Computed values

1. Ag2InGaTe4 (space group No. 82), self-trapped electron polaron: r²SCAN+rVV10 (remark: no self-trapped carrier was found) trapping energy 0.00 eV
2. SrCaSi4 (space group No. 119), (100) facet, 4.3-Å-thick slab: HSE06 (remark: doubtful: it includes the strain energy of another functional's geometry) surface energy 0.88 J/m²
3. Sn5(BF4)F9 (space group No. 14), Be incorporated on the B sublattice (Be(B)), at the chemical potential limit most favorable to the defect: r²SCAN+rVV10 with HSE06 band edges formation energy with Fermi level at valence band top (charge -1) 2.51 eV
4. Ni3Cu (space group No. 62): r²SCAN + spin-orbit coupling spin magnetisation 0.54 T
5. Li8CoO6 (space group No. 185): r²SCAN+U shifted to the HSE06 gap refractive index at long wavelengths 1.85, electronic permittivity 3.42, refractive index at 589 nm 1.97, birefringence at long wavelengths 0.003, birefringence at 589 nm 0.026, onset of direct absorption at 1 per μm 2.68 eV
6. YAg4In (space group No. 216): r2SCAN reflectance (450 nm) 72 %, reflectance (550 nm) 76 %, reflectance (633 nm) 76 %, reflectance (650 nm) 75 %
7. Ba2GaSbO6 (space group Fm-3m), at 300 K: r2SCAN median free path (heat carriers) 23 nm, median speed (heat carriers) 3.3 km/s, median lifetime (heat carriers) 7.6 ps
8. magnesium germanium nitride (MgGeN2) (space group No. 122), at 300 kelvin: r2SCAN frequency below which heat is carried in 100 nm grains (50%) 148 cm-1, frequency below which heat is carried in 100 nm grains (90%) 305 cm-1
9. Ga4O5 (space group No. 166): r2SCAN calculated least direct gap 2.24 eV
10. Tl4PbPu3O12 (space group No. 229): r²SCAN+U formation energy -1.96 eV per atom
11. PbMgHgF6 (space group No. 163): r²SCAN shifted to the HSE06 gap refractive index at 589 nm (across c) 1.68, refractive index at 589 nm (along c) 1.65
12. LuMgHf2O5N (space group P21): r²SCANh calculated band gap 5.14 eV